Simulation summary

Crystal & Space group & Theory & Result & measured \\
\hline
Tl2PbSiO4 & Pmn21 & r²SCAN+rVV10 & energy above hull 44 meV/atom; cohesive energy 4.75 eV/atom; density 7.94 g/cm³; formation energy with spin-orbit coupling -1.677 eV/atom & - \\
VBrCl & P3m1, No. 156 & r²SCAN+U+rVV10 & energy above hull 10 meV/atom; density 3.91 g/cm³ & - \\
CeCoO$_3$ & Cmcm, No. 63 & r²SCAN+U & energy above hull 145 meV/atom; density 7.06 g/cm³ & - \\
Cd(BrO3)2·2H2O & P212121 & r²SCAN+rVV10 & energy above hull 99 meV/atom; cohesive energy 2.99 eV/atom; density 3.95 g/cm³ & - \\
Bi$_2$(SO$_4$)$_3$ & R-3c, No. 167 & r²SCAN & energy above hull 40 meV/atom; cohesive energy 4.22 eV/atom; density 3.96 g/cm³; formation energy with spin-orbit coupling -1.358 eV/atom & Bi2(SO4)3 (phase not stated): density 5.08 g/cm³, formation enthalpy -2544.3 kJ/mol (298 K) \\
CsRuTeO$_6$ & Imma, No. 74 & r²SCAN & energy above hull 0.0 meV/atom; cohesive energy 4.24 eV/atom; density 5.77 g/cm³; formation energy with spin-orbit coupling -1.311 eV/atom & - \\
Na2CuHgBr6 & P1 & r²SCAN+rVV10 & energy above hull 53 meV/atom; cohesive energy 2.56 eV/atom; density 4.69 g/cm³; formation energy with spin-orbit coupling -0.953 eV/atom & - \\
FeOF & P21 & r²SCAN+U & energy above hull 19 meV/atom; density 4.54 g/cm³ & FeOF (rutile, P42/mnm): density 4.55 g/cm³ (single crystal, X-ray density, X-ray cell) \\
Pd$_2$CrO$_6$ & P-1, No. 2 & r²SCAN+rVV10 & energy above hull 127 meV/atom; cohesive energy 4.26 eV/atom; density 5.97 g/cm³ & - \\
Pb$_2$Cu$_2$Br$_7$ & C2/m, No. 12 & r²SCAN+rVV10 & energy above hull 94 meV/atom; cohesive energy 2.93 eV/atom; density 5.14 g/cm³; formation energy with spin-orbit coupling -0.617 eV/atom & - \\
Rb$_2$Nb$_3$Cl$_9$ & C2/m, No. 12 & r²SCAN+rVV10 & energy above hull 0.0 meV/atom; cohesive energy 4.25 eV/atom; density 3.49 g/cm³ & - \\
C$_{14}$H$_8$CuN$_4$S$_2$ & C2/c, No. 15 & r²SCAN+rVV10 & energy above hull 228 meV/atom; cohesive energy 5.32 eV/atom; density 1.81 g/cm³ & - \\
BaAlF$_6$ & Fm-3m, No. 225 & r²SCAN & energy above hull 193 meV/atom; cohesive energy 4.74 eV/atom; density 2.73 g/cm³ & - \\
ZnO & P3m1, No. 156 & r²SCAN & energy above hull 6 meV/atom; cohesive energy 3.79 eV/atom; density 5.73 g/cm³ & ZnO (P63mc): cohesive energy 3.8 eV per atom (heat of atomization, solid oxide), density 5.6 g/cm³ (pigment) \\
Sr$_3$Mn$_2$N$_4$ & Pnna, No. 52 & r²SCAN & energy above hull 9 meV/atom; cohesive energy 4.28 eV/atom; density 5.08 g/cm³ & - \\
CsNpGeI$_6$ & C2, No. 5 & r²SCAN+U & energy above hull 25 meV/atom; density 4.25 g/cm³ & - \\